GGA-PBEsol predicts that LaIrGe3 (space group I4mm) has a unit cell volume (Z = 2) of 195.7 Å³. SevenNet-l3i5 (machine-learned potential) predicts that SrCa3 intermetallic (space group Pm-3m, no. 221) has a volume of the unit cell of 181.4 Å³ and a number of formula units Z of 1. HSE gives lanthanum tantalum niobium sulfide (La2TaNbS8) (space group C2, no. 5) a cell volume V (24 atoms) of 561.9 Å³. r²SCAN predicts that hexagonal GeO2 has a unit cell volume (Z = 3) of 122.0 Å³. r²SCAN gives BaGa2Se2Te2 (space group Cccm) a cell volume of 925.5 Å³ and a number of atoms in the cell of 28. HSE06+D3 gives silver beryllium tin telluride (Ag2BeSnTe4) (space group I-4, no. 82) a conventional cell volume of 458.1 Å³ and a number of formula units Z of 2. PBE+D3(BJ) predicts that HfSTe (space group C2/m) has a volume of the conventional unit cell of 308.3 Å³ and a number of atoms in the cell of 12. HSE gives platinum iridium silicide (Pt2IrSi3) (space group P4/mmm, no. 123) a unit cell volume of 83.29 Å³ and a number of atoms in the cell of 6. r²SCAN gives K2S3 (space group Cmc21) a unit cell volume of 544.4 Å³, a number of formula units Z of 4 and a volume per atom of 27.22 Å³. r²SCAN gives vanadium rhenium iron antimonide (V10Re3Fe3Sb2) (space group I4/mmm, no. 139) a volume of the conventional unit cell (36 atoms) of 536.0 Å³. PET-MAD-S 1.6 (machine-learned potential) predicts that Ba6ZnAu (space group I4/mmm) has a cell volume (16 atoms) of 749.0 Å³ and a volume per atom of 46.81 Å³. DFT-LDA gives O3-NaCrO2 (space group R-3m) a unit cell volume (hexagonal axes) of 116.9 Å³, a number of atoms in the cell of 12 and a volume per atom of 9.740 Å³. HSE predicts that LaLu(PO4)2 (space group I-4m2) has a unit cell volume (24 atoms) of 304.8 Å³. r²SCAN+rVV10 gives SnSSe (space group P63mc) a unit cell volume (Z = 2) of 147.6 Å³. MACE-MPA-0 (machine-learned potential) gives BeHg4S4Se (space group R3m) a volume of the unit cell (hexagonal axes) of 753.6 Å³ and a number of formula units Z of 3. r²SCAN gives K2LiIrF6 (space group Fm-3m) a volume of the unit cell (40 atoms) of 524.0 Å³ and a volume per atom of 13.10 Å³.